Calculated properties

[DFT-PBEsol] B2 LuZn (#221): unit-cell volume (Z = 1) = 40.52 Å³
[DFT-r2SCAN] Ba2MoN2 (P-1): cell volume V (Z = 16) = 1934 Å³, volume per atom = 24.18 Å³
[DFT-r2SCAN] C5 Ta2 Ti2 V1 (#166): unit-cell volume (hexagonal axes) = 309.1 Å³, number of atoms in the cell = 30
[DFT-r2SCAN] Au1 Li1 O1 (#70): volume of the unit cell = 618.0 Å³, number of atoms in the cell = 48
[DFT-PBEsol] Al1 As1 N1 V1 (#156): unit cell volume (Z = 1) = 62.32 Å³
[r²SCAN+rVV10] orthorhombic palladium disulfide: cell volume V (12 atoms) = 229.0 Å³, volume per atom = 19.08 Å³
[DFT-r2SCAN] B1 Be1 Li1 N2 (#119): cell volume (10 atoms) = 94.20 Å³
[r²SCAN+rVV10] Ag1 As1 Sr2 (#225): cell volume (16 atoms) = 440.3 Å³
[DFT-r2SCAN] Ag3 Cd1 (#62): unit-cell volume (Z = 4) = 288.1 Å³, volume per atom = 18.01 Å³
[DFT-r2SCAN] Pb2 S1 Se1 (#141): volume of the conventional unit cell = 449.7 Å³, number of formula units Z = 4
[CHGNet 0.3.0 (machine-learned potential)] Te4 Ti2 V1 (#2): unit cell volume (7 atoms) = 169.0 Å³, volume per atom = 24.14 Å³
[DFT-r2SCAN] AgMo6S8 (R-3): cell volume (hexagonal axes) = 823.0 Å³, number of formula units Z = 3
[DFT-PBE] lithium tungstate-I: cell volume (hexagonal axes) = 1782 Å³, number of atoms in the cell = 126
[DFT-PBEsol] Ga3 Ni1 Sc3 Si2 (#189): conventional cell volume (Z = 1) = 142.9 Å³, volume per atom = 15.88 Å³
[BEEF-vdW] NbIrZn (Cmcm): volume of the unit cell (12 atoms) = 193.8 Å³
[DFT-r2SCAN] Cd10 S2 Se5 Te3 (#6): unit cell volume (20 atoms) = 599.6 Å³, volume per atom = 29.98 Å³
[DFT (LDA)] HfO2 (P42/nmc): volume of the conventional unit cell (Z = 2) = 63.39 Å³
[DFT (LDA)] Bi1 Ge1 Sb3 Te7 (#156): volume of the unit cell (Z = 1) = 368.1 Å³, volume per atom = 30.68 Å³
[MACE-MPA-0 (machine-learned potential)] Ir2Ni4Sn2C (P4/mmm): cell volume V = 117.6 Å³, number of formula units Z = 1, volume per atom = 13.07 Å³
[SevenNet-l3i5 (machine-learned potential)] Al4 Co3 Fe1 (#123): cell volume = 93.88 Å³, number of atoms in the cell = 8
[AM05] Ag1 Cu1 Zr2 (#123): unit cell volume = 70.44 Å³, number of atoms in the cell = 4
[DFT-PBEsol] CaAgMgSi2 (I-4m2): unit-cell volume = 193.5 Å³, number of atoms in the cell = 10
[GFN1-xTB (tight binding)] Al2 As3 In2 N1 (#115): volume of the unit cell = 167.5 Å³, number of formula units Z = 1, volume per atom = 20.93 Å³
[DFT-r2SCAN] LiTh2N3 (R-3m): conventional cell volume (hexagonal axes) = 607.7 Å³, number of atoms in the cell = 36, volume per atom = 16.88 Å³
[PBE+D3] zinc-blende cadmium sulfide (#216): volume of the unit cell (Z = 4) = 199.7 Å³
[DFT-HSE06] Ga1 In4 P5 (#119): volume of the unit cell = 491.8 Å³, number of formula units Z = 2
[DFT-PBEsol] Br2 Cs1 I1 Pb1 (#123): unit cell volume (5 atoms) = 217.3 Å³
[PET-OMat-S+D3(BJ) (machine-learned potential)] LiAl5S8 (F-43m): cell volume = 980.3 Å³, number of formula units Z = 4
[DFT-PBE] B2AsBi (P-4m2): unit-cell volume (4 atoms) = 68.63 Å³, volume per atom = 17.16 Å³
[r²SCAN+rVV10] Cr1 I1 Se1 (#216): volume of the unit cell (Z = 16) = 1292 Å³
[DFT-r2SCAN] thallium hexafluoroaluminate (#148): unit cell volume (hexagonal axes, 30 atoms) = 516.3 Å³
[DFT-r2SCAN] Ge1 Na3 Ni1 Sr1 (#129): unit-cell volume = 365.9 Å³, number of atoms in the cell = 12